Computed values

NiZnMg₁₄O₁₆ (space group Pmmm) / r2SCAN meta-GGA / mean-field estimate of the ordering temperature: 248 K / TCW: -231 K / magnon energy bandwidth: 69 meV / max. magnon speed: 44 km/s / lowest spin-wave speed c_min: 1.6 km/s
CuPt-ordered In2AsP (space group R3m), C on P's site, in the growth that favours it most / r2SCAN+rVV10 with HSE06 band edges / defect formation energy with EF halfway between the VBM and CBM: 2.41 eV
Sr₂SiF₈ (space group C2/m) / HSE06 hybrid DFT / distance from silicon to the closest atom in its first coordination shell: 1.654 Å / maximum first-shell bond length around silicon: 1.719 Å
Bi₂Se₃ (bismuth triselenide) (space group C2/m) / GW (G₀W₀@r2SCAN) / calculated bandgap: 0.90 eV; vs experiment: Bi2Se3 (phase not stated): band gap 0.3 eV (direct)
Hg₂Ge₂AsP₃(100) surface (space group C2), terminated by half a layer of P over HgGe / r2SCAN meta-GGA / surface energy γ: 0.66 J/m²
Y3TaPd12 (space group P4/mmm) / r2SCAN meta-GGA / formation energy from the elements: -0.79 eV/atom
cubic cadmium telluride, Cl-on-Te substitution complexed with a Cl-on-Te substitution (Cl_Te–Cl_Te) / HSE06 hybrid DFT (remark: the host may rearrange around Cl_Te–Cl_Te(0)) / pair binding energy for Fermi energy at the conduction band edge (energy released on pairing): 0.22 eV / pair binding energy for neutral defects (energy released on pairing): 0.22 eV
Li2Si2O5 (space group Ccc2) / r2SCAN meta-GGA / electric field gradient Vzz at Li: 0.105 ×10²¹ V/m² / quadrupole asymmetry parameter for lithium: 0.27 / modulus of the lithium nuclear quadrupole coupling e²Qq/h: 0.101 MHz / maximum lithium nuclear quadrupole resonance (NQR) frequency: 0.051 MHz / electric field gradient Vzz at Si: -3.69 ×10²¹ V/m² / quadrupole asymmetry parameter for silicon: 0.26
Sr₃Sb₂P (space group P6̄2m) / HSE06 hybrid DFT / calculated minimum vertical band gap: 1.440 eV
SnHg₂Rb₂Te₄ (space group C2/m), Sn vacancy (V_Sn), growth conditions giving the lowest defect formation energy / r2SCAN+rVV10 with HSE06 band edges (remark: further charges may be stable) / defect formation energy of the -1 charge state for EF at the valence band edge: 0.57 eV / defect formation energy of the -2 charge state for EF at the valence band edge: 0.66 eV
Zn₅Mg₆ (space group C2/m) / r2SCAN meta-GGA / average Bader volume of Mg: 7.4 Å³ / average Bader volume of Zn: 31.8 Å³
Pb₂CaTe₃ (space group Immm) / DFT (PBEsol) / electron effective mass: 0.15 mₑ
Mg₂SO (space group Cmmm), [010]–[100] shear strain: +3.6% / r2SCAN meta-GGA / calculated bandgap: 2.80 eV
non-crystalline C₅₁Si₃₁N₁₈ (density 2.903 g/cm³) / r2SCAN+rVV10 (remark: a learned potential made the glass; this method failed its lab check; its conductivities tend to be low) / Allen-Feldman thermal conductivity at 300 K: 1.41 W m⁻¹ K⁻¹ / heat diffusivity at 300 K: 0.671 mm²/s
V₄MnO₁₂ (space group C2) / r2SCAN+U (remark: without LO-TO splitting) / highest phonon wavenumber at q = 0 (without LO–TO splitting): 1055 cm⁻¹
SnGe₂O₆ (space group C2/c) / r2SCAN meta-GGA / electron density-of-states effective mass: 0.35 mₑ / NC (300 K): 5.1e+18 cm⁻³ / energy separation to the next conduction band: 2.98 eV / hole effective mass: 3.7 mₑ / hole DOS effective mass: 4.4 mₑ / VB effective density of states at 300 K: 2.3e+20 cm⁻³